When chalcopyrite AgInS2 (space group I-42d) (-1.5% biaxial strain in the (001) plane) is calculated with PET-OMat-S (machine-learned potential), the strain energy E_s is 1.572 meV/atom and the direction-averaged in-plane stress σ_ip (positive for tension) is -0.662 GPa.
When Cu4Zn5 (space group I4/mmm) (-1% biaxial strain parallel to (001)) is calculated with DFT (PBEsol) (remark: doubtful), the strain energy E_s is 0.208 meV/atom.
We ran vdW-DF-cx on SrSeO4 (space group I41/a) (-1.5% biaxial strain in the (001) plane) and found that its strain energy E_s is 2.952 meV/atom and its direction-averaged in-plane stress σ_ip (positive for tension) is -2.293 GPa.
We ran r2SCAN meta-GGA on La2O2PSbZn2 (space group P4mm) (uniaxial strain ε = +3% along [100]) and found that its strain energy E_s is 7.436 meV/atom and its uniaxial stress (+ tensile, − compressive) is 3.922 GPa.